Computed values

Task: estimate the r2SCAN + SOC result for positive charge carriers (holes) in monoclinic Sr$_2$ScNbO$_6$ (C2/m, No. 12).
Answer: Seebeck coefficient at 900 K (doping 1e+18 per cm³) 861 μV/K, Seebeck coefficient at 900 K (doping 1e+19 per cm³) 663 μV/K, Seebeck coefficient at 900 K (doping 1e+20 per cm³) 465 μV/K and Seebeck coefficient at 900 K (doping 1e+21 per cm³) 269 μV/K

Q: What does PBEsol+D3 give for substitutional boron on the germanium site (B$_\text{Ge}$) in clinopyroxene MgGeO$_3$ (1 out of 8)?
A: The net spin moment of the cell is 1 μB and the largest spin moment on one atom is 0.666 μB.